Formula, Space group, Theory, Result
Sn4SeS4, I4/m, PBEsol, unit cell volume 439.8 Å³; number of formula units Z 2
IrBaO3, P63/mmc, PBEsol, cell volume (10 atoms) 143.5 Å³
In2MgGeN4, I-42m, HSE06, unit cell volume 216.2 Å³; number of atoms in the cell 16
Ca6Sn2O, Fm-3m, r2SCAN, unit-cell volume 950.1 Å³; number of atoms in the cell 36
ZnCuPtBa, R3m, r2SCAN, cell volume V (hexagonal axes) 276.5 Å³; number of formula units Z 3
C15 Al2La, -, PBEsol, unit-cell volume (Z = 8) 523.9 Å³
La2ScCu2, P4/mbm, r2SCAN, cell volume 245.7 Å³; number of formula units Z 2; volume per atom 24.57 Å³
CoPu2, P-62m, PBEsol, volume of the conventional unit cell 173.6 Å³; number of formula units Z 3; volume per atom 19.29 Å³
Mg4GeSiO8, P3m1, PET-OMAD-S (machine-learned potential), volume of the unit cell 150.7 Å³; number of formula units Z 1
Hf3Ta2N6, P-3m1, r2SCAN, unit-cell volume (Z = 1) 133.5 Å³
Al3Ru2Ni3, Pmm2, revTPSS, volume of the conventional unit cell (Z = 1) 98.05 Å³; volume per atom 12.26 Å³
Ru4LaSb12, Im-3, r²SCAN+rVV10, unit cell volume 804.8 Å³; number of atoms in the cell 34
SnNiPF, P4/mmm, PET-OMat-S (machine-learned potential), cell volume 69.64 Å³; number of formula units Z 1
AuCsCl4, C2/c, r²SCAN+rVV10, cell volume 722.6 Å³; number of atoms in the cell 24; volume per atom 30.11 Å³
Pb4C3Ge, P-4m2, PBEsol, volume of the unit cell 171.7 Å³; number of atoms in the cell 8
CoZnS2, Pna21, r²SCAN+rVV10, volume of the conventional unit cell 298.7 Å³; number of atoms in the cell 16
Cu2SiS2Te, Imm2, PET-OMAD-S (machine-learned potential), cell volume V 235.0 Å³; number of atoms in the cell 12; volume per atom 19.58 Å³
BiBa6P3, P21/m, r²SCAN+rVV10, unit-cell volume (20 atoms) 803.0 Å³
Cs3Ca2Cl7, I4/mmm, PBEsol, cell volume V (Z = 2) 788.9 Å³
LiCa, Pm-3m, SevenNet-0 (machine-learned potential), unit cell volume (Z = 1) 62.62 Å³
PtScAs, F-43m, r2SCAN, unit cell volume (12 atoms) 230.5 Å³
BaZrSe2, P63/mmc, MS1, unit cell volume 211.1 Å³; number of formula units Z 2; volume per atom 26.39 Å³
PaCsAs2, R-3m, r²SCAN+rVV10, "cell volume V (hexagonal axes, Z = 3) 393.4 Å³"
G-phase Ni16Ti6Ge7, -, r2SCAN, cell volume 1440 Å³; number of atoms in the cell 116